Calculated properties

Formula  Space group  Method  Remark  Result
hexagonal CsBrClF  P6_3mc, hexagonal  GGA-PBEsol  -  cell volume (8 atoms) 300.4 Å³; volume per atom 37.56 Å³
hexagonal RhCo2  P-6m2, hexagonal  GGA-PBE  -  volume of the unit cell 147.0 Å³; number of formula units Z 4; volume per atom 12.25 Å³
triclinic AgAu5Se3  P-1, triclinic  r²SCAN+rVV10  -  volume of the conventional unit cell 385.4 Å³; number of atoms in the cell 18
orthorhombic Li6Ba3Fe3Al3As8P  Pmmn, orthorhombic  r2SCAN meta-GGA  -  volume of the unit cell 973.0 Å³; number of formula units Z 2
MgZrZnSn  P-1  HSE06 hybrid DFT  -  conventional cell volume 78.40 Å³; number of atoms in the cell 4
hexagonal Zr3CoNiAuAl3  P-6, hexagonal  r2SCAN meta-GGA  -  unit cell volume 149.9 Å³; number of atoms in the cell 9
rhombohedral NiB12  R-3m, rhombohedral  r2SCAN meta-GGA  -  volume of the unit cell (hexagonal axes) 278.5 Å³; number of formula units Z 3
monoclinic Co3Ga2Ge2  C2/m, monoclinic  r2SCAN meta-GGA  -  unit cell volume 180.3 Å³; number of atoms in the cell 14
tetragonal Ga4AlAs5  I-4, tetragonal  GFN1-xTB (tight binding)  -  unit cell volume 470.8 Å³; number of formula units Z 2
tetragonal TaAgZnIn  P4mm, tetragonal  HISS  -  volume of the unit cell 69.97 Å³; number of formula units Z 1
trigonal Nb4Si2CN  P-3m1, trigonal  PET-MAD-S 1.6 (machine-learned potential)  -  conventional cell volume (8 atoms) 110.2 Å³
cubic Ta3Nb  Fm-3m, cubic  PET-OMAD-S (machine-learned potential)  -  unit cell volume 282.3 Å³; number of atoms in the cell 16
trigonal VWP2  P-3m1, trigonal  r2SCAN meta-GGA  -  unit-cell volume (Z = 1) 55.20 Å³; volume per atom 13.80 Å³
cyanospinel K2Cd(CN)4  -  r²SCAN+rVV10  -  volume of the conventional unit cell (88 atoms) 2079 Å³
MgCdZnTe3  P63mc  r²SCAN+rVV10  -  volume of the conventional unit cell (Z = 2) 384.3 Å³
Lu2Te3  P21/m  SevenNet-0 (machine-learned potential)  -  unit cell volume 340.9 Å³; number of formula units Z 2
1T-ZrS2  -  RPBE  it relaxed far from the starting structure  cell volume (Z = 1) 91.98 Å³
hexagonal PtAg5  P-62m, hexagonal  GGA-PBEsol  -  cell volume (Z = 1) 97.98 Å³
NaCP  Pmmn  GGA-PBEsol  -  unit cell volume 128.8 Å³; number of atoms in the cell 6
Y8C2BiSb3  Amm2  GGA-PBEsol  -  unit cell volume 701.9 Å³; number of formula units Z 2
orthorhombic NaCd2AlTe4  Pmn2_1, orthorhombic  r²SCAN+rVV10  -  cell volume V 549.4 Å³; number of atoms in the cell 16
rhombohedral Al2SeS  R3m, rhombohedral  DFT-LDA  -  unit cell volume (hexagonal axes) 267.4 Å³; number of formula units Z 3
trigonal Ba3InTi2O9  P-3m1, trigonal  r2SCAN meta-GGA  -  unit cell volume (Z = 1) 204.5 Å³; volume per atom 13.63 Å³
hexagonal YN  P-6m2, hexagonal  GGA-PBE  -  unit cell volume (Z = 1) 29.73 Å³; volume per atom 14.87 Å³
rock-salt InN  -  r2SCAN meta-GGA  -  cell volume V (8 atoms) 101.0 Å³; volume per atom 12.62 Å³
tetragonal Mo3O4  I4_1/amd, tetragonal  r²SCAN+U  -  unit-cell volume 357.6 Å³; number of formula units Z 4
monoclinic Mo2As3P  Cm, monoclinic  PET-MAD-S 1.6 (machine-learned potential)  -  unit cell volume 199.0 Å³; number of formula units Z 2
hexagonal Hf3SiC2  P6_3/mmc, hexagonal  r2SCAN meta-GGA  -  cell volume 174.1 Å³; number of atoms in the cell 12; volume per atom 14.51 Å³
zinc-blende AlN  -  LAK  -  unit cell volume (Z = 4) 83.99 Å³; volume per atom 10.50 Å³
orthorhombic ZnPbHgSnS4  Pmm2, orthorhombic  GGA-PBEsol  -  cell volume (8 atoms) 174.3 Å³
tetragonal PoAlGaS4  I-4, tetragonal  r2SCAN meta-GGA  -  conventional cell volume 347.6 Å³; number of formula units Z 2
CuAu-I-type PtMn  -  GGA-PBEsol  doubtful: the run may have ended in a false, metastable or unconverged electronic or spin state  volume of the unit cell 27.79 Å³; number of atoms in the cell 2